Calculated properties

With r²SCAN, we obtain for MgHf2ZrN4 in Imma a Hf 5d partial density of states at the Fermi level per eV per Hf atom of 0.34, a Zr 4d partial density of states at the Fermi level per eV per Zr atom of 0.56 and a N 2p partial density of states at the Fermi level per eV per N atom of 0.088.
With r²SCAN, we obtain for tetragonal MnPt3Rh12 in P4/mmm a Mn 3d partial density of states at the Fermi level per eV per Mn atom of 0.69, a Rh 4d partial density of states at the Fermi level per eV per Rh atom of 1.38 and a Pt 5d partial density of states at the Fermi level per eV per Pt atom of 0.98.
Calculations on Ca2Pd3GeSi4 in P-4m2 with r²SCAN yield a Ca 3d partial density of states at the Fermi level per eV per Ca atom of 0.25, a Pd 4d partial density of states at the Fermi level per eV per Pd atom of 0.17, a Ge 4s partial density of states at the Fermi level per eV per Ge atom of 0.083, a Ge 4p partial density of states at the Fermi level per eV per Ge atom of 0.13 and a Si 3p partial density of states at the Fermi level per eV per Si atom of 0.33.
Calculations on trigonal LiSe6Zr3 in P-3m1 with r²SCAN+rVV10 yield a Zr 4d partial density of states at the Fermi level per eV per Zr atom of 0.72 and a Se 4p partial density of states at the Fermi level per eV per Se atom of 0.091.
Calculations on orthorhombic Ag14GaMg in Amm2 with r²SCAN yield an Ag 4d partial density of states at the Fermi level per eV per Ag atom of 0.049, a Ga 4s partial density of states at the Fermi level per eV per Ga atom of 0.13 and a Ga 4p partial density of states at the Fermi level per eV per Ga atom of 0.71.
With r²SCAN, we obtain for orthorhombic NiPtRuV in Pmmm a V 3d partial density of states at the Fermi level per eV per V atom of 0.86, a Ni 3d partial density of states at the Fermi level per eV per Ni atom of 0.52, a Ru 4d partial density of states at the Fermi level per eV per Ru atom of 0.65 and a Pt 5d partial density of states at the Fermi level per eV per Pt atom of 0.25.
With r²SCAN, we obtain for orthorhombic CuGa2LaPd2 in Cmmm a La 5d partial density of states at the Fermi level per eV per La atom of 1.27, a La 4f partial density of states at the Fermi level per eV per La atom of 0.084, a Pd 4d partial density of states at the Fermi level per eV per Pd atom of 0.32, a Cu 3d partial density of states at the Fermi level per eV per Cu atom of 0.17, a Ga 4s partial density of states at the Fermi level per eV per Ga atom of 0.057 and a Ga 4p partial density of states at the Fermi level per eV per Ga atom of 0.40.
With r²SCAN, we obtain for LaRhPd2Al4 in R-3m a La 5d partial density of states at the Fermi level per eV per La atom of 0.79, a La 4f partial density of states at the Fermi level per eV per La atom of 0.12, a Rh 4d partial density of states at the Fermi level per eV per Rh atom of 0.42, a Pd 4d partial density of states at the Fermi level per eV per Pd atom of 0.21 and an Al 3p partial density of states at the Fermi level per eV per Al atom of 0.28.
Calculations on monoclinic Cl2Te2Th in C2/m with r²SCAN+rVV10 yield a Th 6d partial density of states at the Fermi level per eV per Th atom of 0.092, a Th 5f partial density of states at the Fermi level per eV per Th atom of 0.091, a Te 5s partial density of states at the Fermi level per eV per Te atom of 0.022, a Te 5p partial density of states at the Fermi level per eV per Te atom of 0.36 and a Cl 3p partial density of states at the Fermi level per eV per Cl atom of 0.005.
Calculations on tetragonal La2Pd4SbSn3 in P-4m2 with r²SCAN yield a La 5d partial density of states at the Fermi level per eV per La atom of 0.86, a La 4f partial density of states at the Fermi level per eV per La atom of 0.12, a Pd 4d partial density of states at the Fermi level per eV per Pd atom of 0.29, a Sn 5s partial density of states at the Fermi level per eV per Sn atom of 0.075, a Sn 5p partial density of states at the Fermi level per eV per Sn atom of 0.53 and a Sb 5s partial density of states at the Fermi level per eV per Sb atom of 0.095.
With r²SCAN, we obtain for monoclinic Au5Ge2 in C2/c an Au 5d partial density of states at the Fermi level per eV per Au atom of 0.11, a Ge 4s partial density of states at the Fermi level per eV per Ge atom of 0.097 and a Ge 4p partial density of states at the Fermi level per eV per Ge atom of 0.48.
With r²SCAN, we obtain for NiIrAs6 in C2/m a Ni 3d partial density of states at the Fermi level per eV per Ni atom of 0.85, an Ir 5d partial density of states at the Fermi level per eV per Ir atom of 0.33, an As 4s partial density of states at the Fermi level per eV per As atom of 0.067 and an As 4p partial density of states at the Fermi level per eV per As atom of 0.23.